First-principles data

formula & symmetry & theory & constant-volume heat capacity (Cv, 50 K) [J/(mol K)] & constant-volume heat capacity (Cv, 100 K) [J/(mol K)] & constant-volume heat capacity (Cv, 200 K) [J/(mol K)] & constant-volume heat capacity (Cv, 298 K) [J/(mol K)] & constant-volume heat capacity (Cv, 600 K) [J/(mol K)] & constant-volume heat capacity (Cv, 1000 K) [J/(mol K)] \\
\hline
nickel palladium telluride (NiPd2Te2) & Ibam & r2SCAN & 55.0 & 95.0 & 115.5 & 120.5 & 123.5 & 124.5 \\
NaInO2 & R-3m & r2SCAN & 11.2 & 35.6 & 68.8 & 82.8 & 95.2 & 98.0 \\